With r2SCAN+U, we obtain for Mn2AsO6 (#136) a density of 5.37 g/cm3.

Calculations on Co3Ir (#62) with r2SCAN meta-GGA yield an occupation n_3d per Co atom of 7.7, a centre of gravity of the occupied Co 3d states with respect to the Fermi energy of -2.84 eV, an occupation n_5d per Ir atom of 8.0 and a centre of gravity of the occupied Ir 5d states with respect to the Fermi energy of -3.85 eV.

With HSE06 hybrid DFT, we obtain for the point defect V_B in CoBO3 (#167) (remark: further charges may be stable) an acceptor ionization energy (0/-1) of 2.23 eV, a (0/-1) level's depth below the conduction band minimum of 1.04 eV, a (-1/-2) level relative to the valence band maximum of 2.75 eV and a (-1/-2) level's depth below the conduction band minimum of 0.52 eV.

With r2SCAN+rVV10, we obtain for GdOI (#129) a total magnetic moment per atom of 0.00 μ_B/atom.

With r2SCAN meta-GGA, we obtain for Sr2Zn6Si3 (#189) a Sr 4d partial density of states at the Fermi level per eV per Sr atom of 0.42, a Zn 3d partial density of states at the Fermi level per eV per Zn atom of 0.006 and a Si 3p partial density of states at the Fermi level per eV per Si atom of 0.15.

With r2SCAN meta-GGA, we obtain for Pd6PtAg (#225) an elastic tensor component C11 of 226 GPa, an elastic tensor component C12 of 157 GPa and an elastic tensor component C44 of 81.5 GPa.

With r2SCAN+rVV10, we obtain for a (11-20)-oriented Mg4ZnSe5 surface (#160) (Mg4ZnSe5 termination above Mg4ZnSe5) a Δz of surface Zn (positive away from the slab center) of -0.67 angstrom.

With r2SCAN meta-GGA, we obtain for Cs2RbNbTe4 (#121) a r²SCAN bandgap excluding SOC of 1.45 eV.

Calculations on Mg2CdZnO4 (#121) (under biaxial strain of +0.8% in the (001) plane) with DFT (PBEsol) yield a calculated bandgap energy of 1.35 eV.

With HSE06+SOC, we obtain for p-type transport in α-beryllium diiodide (#72) a (S²σ/τ)_max at T = 300 K of 7.4 ×10¹⁰ W/(m K² s), a (S²σ/τ)_max at T = 600 K of 19 ×10¹⁰ W/(m K² s) and a (S²σ/τ)_max at T = 900 K of 27 ×10¹⁰ W/(m K² s).

With the RPA on formation and cohesion (on r2SCAN's orbitals), we obtain for corundum-type In2O3 (R-3c) (remark: from fcc In) a ΔE_f^RPA of -1.85 eV atom⁻¹. Experiment gives it a formation enthalpy of -925.92 kJ/mol (α, 298 K).

With r2SCAN meta-GGA, we obtain for BaFeF6 (#166) a mean Fe spin magnetic moment including the spin polarization it induces of 3.98 μ_B.